DFT results

When monoclinic Al3LaCaO7 (space group P21) is calculated with PBEsol, at the ground state's structure, the estimated EC − E_5d(Ce³⁺) is 0.21 eV.
We ran r²SCAN+U, at the ground state's structure on YCu3I6 (space group P-31c) and found that its estimated EC − E_5d(Ce³⁺) is 0.55 eV.